Calculated properties

Task: estimate the HSE06, on the structure from r2SCAN+U, of the electrons alone, at long wavelengths result for Cr1 Cs1 O8 S2 in #12.
Answer: birefringence 0.070 and n 1.620